DFT-r2SCAN run on Ni3Pt4W2 (C2/m) finished: stiffness coefficient c11 = 436 GPa, stiffness coefficient c12 = 239 GPa, stiffness coefficient c13 = 181 GPa, stiffness coefficient c22 = 390 GPa, stiffness coefficient c23 = 235 GPa, stiffness coefficient c33 = 438 GPa
r2SCAN+U run on O4VZr (P2/c) finished: stiffness coefficient c44 = 89.7 GPa, stiffness coefficient c55 = 95.8 GPa, stiffness coefficient c66 = 95.1 GPa, stiffness coefficient c15 = 11.4 GPa, stiffness coefficient c25 = -8.5 GPa, stiffness coefficient c35 = -14.7 GPa